1. KNa2P in #71: PET-OMat-S (machine-learned potential) unit-cell volume (8 atoms) 192.1 Å³, volume per atom 24.01 Å³
2. La7MgInAl7O24 in P1: r2SCAN unit cell volume (Z = 1) 449.6 Å³, volume per atom 11.24 Å³
3. FeInHf2O6 in #14: r²SCAN+U unit cell volume (80 atoms) 1082 Å³
4. AgSb2O6 in #12: r2SCAN cell volume 230.2 Å³, number of atoms in the cell 18
5. RbKAgO(NO3) in #75: r2SCAN cell volume V 608.3 Å³, number of atoms in the cell 32
6. HgCd4STe4 in #160: Stillinger-Weber (force field) cell volume (hexagonal axes) 958.2 Å³, number of formula units Z 3
7. PbCr2SiO6 in P4mm: rev-vdW-DF2 unit cell volume (Z = 1) 123.9 Å³, volume per atom 12.39 Å³
8. Co2CuGe in #164: r2SCAN volume of the unit cell (24 atoms) 281.5 Å³, volume per atom 11.73 Å³
9. Pt3B2 in #74: PBEsol unit cell volume 248.8 Å³, number of formula units Z 4
10. NaAlGa in P4/nmm: PBEsol conventional cell volume (Z = 2) 127.5 Å³, volume per atom 21.25 Å³
11. KScTe2 in #166: PET-MAD-S 1.6 (machine-learned potential) unit-cell volume (hexagonal axes) 389.5 Å³, number of formula units Z 3
12. SbOF2 in #15: r²SCAN+rVV10 cell volume V 259.2 Å³, number of formula units Z 4
13. AlB3O6 in P63mc: r2SCAN cell volume 211.4 Å³, number of formula units Z 2
14. Nb2C in #164: r²SCAN+D4 conventional cell volume 42.15 Å³, number of formula units Z 1
15. Sc2CoAl4Ge2 in #139: PET-OMat-S (machine-learned potential) unit cell volume (18 atoms) 308.1 Å³
16. NbMnN in #109: PBEsol cell volume 136.2 Å³, number of atoms in the cell 12
17. As2Te in #164: r²SCAN+D4 volume of the unit cell 225.8 Å³, number of formula units Z 3, volume per atom 25.09 Å³
18. Mo2AsP in P-6m2: PBEsol cell volume V 59.73 Å³, number of atoms in the cell 4, volume per atom 14.93 Å³
19. TaNbMoFe in #216: r2SCAN unit cell volume 248.6 Å³, number of atoms in the cell 16
20. Zr5S2 in #15: r2SCAN volume of the conventional unit cell (28 atoms) 550.5 Å³, volume per atom 19.66 Å³
21. Cu2HgTiS4 in I-42m: HSE06 volume of the unit cell 327.8 Å³, number of atoms in the cell 16, volume per atom 20.49 Å³
22. LaY2As3 in #71: r²SCAN+rVV10 unit-cell volume 313.6 Å³, number of atoms in the cell 12, volume per atom 26.13 Å³
23. LuFe6Ga6 in #71: r2SCAN unit cell volume (Z = 2) 364.3 Å³
24. Sr8MgIn2 in #71: PBEsol cell volume 878.2 Å³, number of formula units Z 2
25. Nb3Co in #223: PBEsol unit cell volume 126.4 Å³, number of atoms in the cell 8
26. HfWO4 in C2/m: PBEsol volume of the conventional unit cell (24 atoms) 318.7 Å³
27. Cu2ZnO4 in #141: r²SCAN+U+rVV10 unit cell volume (Z = 4) 299.0 Å³
28. CaFe2As2 in P-3m1: r2SCAN conventional cell volume 97.85 Å³, number of formula units Z 1
29. LaYFe2CGe2 in #8: r2SCAN unit cell volume (Z = 2) 240.6 Å³
30. C18H13NO4 in P-1: r²SCAN+rVV10 cell volume 664.6 Å³, number of formula units Z 2
31. LiTi2Al in #225: PBE volume of the conventional unit cell 256.5 Å³, number of formula units Z 4
32. La4NiTi2N7 in #107: r2SCAN unit cell volume (28 atoms) 431.5 Å³, volume per atom 15.41 Å³